{"formula": "Cl₂Cs₂F₄Pt", "sg": "I4/mmm", "case": "(100) surface plane, 10.4 Å film", "xc": "HSE12", "surface ionization potential [eV]": 8.13}
{"formula": "AgBSe2", "case": "(110) film, about 8 Å thick (on the ordered crystal's own axes), with S for the outermost Se", "xc": "GGA-PBEsol", "ionization potential [eV]": 5.49}
{"formula": "PbFCl", "case": "sheet", "xc": "GGA-PBEsol", "ionization potential [eV]": 7.17}
{"formula": "AsGa₄P₃", "sg": "P4̄3m", "case": "(110) surface plane, Ga₂P₂ termination above Ga₂AsP, from the bulk band edges", "xc": "r2SCAN meta-GGA", "surface ionization potential [eV]": 5.39}